First-principles data

[r²SCAN] orthorhombic GeS2 in Fdd2: unit cell volume = 1930 Å³, number of formula units Z = 24
[HSE06+D3] orthorhombic Se in Cmme: cell volume = 251.0 Å³, number of atoms in the cell = 8
[r2SCAN+rVV10] cubic Ba12Ga3O4 in Im-3: volume of the conventional unit cell = 1269 Å³, number of formula units Z = 2, volume per atom = 33.39 Å³
[r²SCAN] rhombohedral BeCuP in R-3m: cell volume (hexagonal axes, 18 atoms) = 225.2 Å³
[GGA-PBEsol] tetragonal NiSi3P4 in I-42m: unit cell volume (Z = 2) = 276.0 Å³, volume per atom = 17.25 Å³
[PBE+D4] orthorhombic Ga6P2AsSb3 in Pmm2: volume of the conventional unit cell = 297.0 Å³, number of atoms in the cell = 12
[r²SCAN] monoclinic La2CdAsP3 in P21: volume of the conventional unit cell (14 atoms) = 342.4 Å³, volume per atom = 24.46 Å³
[WC] trigonal Cs2LiCoI6 in P-3m1: cell volume (Z = 1) = 353.1 Å³, volume per atom = 35.31 Å³
[GGA-PBE] Pb4SiGe3 in Pm: unit cell volume = 258.8 Å³, number of formula units Z = 1
[r2SCAN+rVV10] Ba2BeNpSe5 in Cmc21: unit cell volume (Z = 4) = 1022 Å³, volume per atom = 28.38 Å³
[HSE06+D3(BJ)] monoclinic Zr2SSe2Te in Pm: cell volume = 147.8 Å³, number of formula units Z = 1
[r²SCAN] cubic Cd3ZnS4 in P-43m: volume of the unit cell (8 atoms) = 190.4 Å³, volume per atom = 23.80 Å³
[r²SCAN] orthorhombic La3Os in Pnma: unit-cell volume = 501.8 Å³, number of formula units Z = 4
[r2SCAN+rVV10] C8H8N6NiS2 in P21/c: unit-cell volume = 546.5 Å³, number of atoms in the cell = 50, volume per atom = 10.93 Å³
[r²SCAN] antiperovskite Mn3InN in Pm-3m: unit cell volume = 67.90 Å³, number of atoms in the cell = 5
[PBE0] cubic MgCu2 in Fd-3m: cell volume = 353.0 Å³, number of atoms in the cell = 24
[GGA-PBE] orthorhombic Ce2ZrO6 in Immm: unit cell volume = 229.7 Å³, number of atoms in the cell = 18, volume per atom = 12.76 Å³
[r²SCAN] orthorhombic NaLiCoN in Pmmm: cell volume (4 atoms) = 68.96 Å³, volume per atom = 17.24 Å³
[r2SCAN+rVV10] monoclinic Ba2PdUS6 in C2/m: unit-cell volume (20 atoms) = 494.8 Å³
[r2SCAN+rVV10] orthorhombic Hf2(O2)F6 in Cmmm: unit cell volume = 263.6 Å³, number of atoms in the cell = 20
[GGA-PBEsol] trigonal Ba3P2O2Se6 in P-3m1: unit cell volume = 347.6 Å³, number of formula units Z = 1
[PET-OMat-S (machine-learned potential)] orthorhombic Ni3AgAl4 in Cmmm: conventional cell volume (Z = 2) = 208.9 Å³
[SCAN] cubic Ba2ZrTiO6 in Fm-3m: unit cell volume (40 atoms) = 548.5 Å³
[optB88-vdW] tetragonal Mo2AlRh in P4/mmm: unit cell volume = 59.86 Å³, number of formula units Z = 1